[the Bethe-Salpeter equation for an X-ray absorption spectrum (on r²SCAN's bands)] CaPtF6 (R-3): F K-edge XANES first-peak cross section (BSE) = 1.95 Mb